DFT results

| crystal | space group | theory | net magnetic moment [μB per formula unit] |
|---|---|---|---|
| LiInGe2P4 | I-4 | HSE06 | 0.00 |
| Na2CuF4 | P2_1/c | SCAN | 1.00 |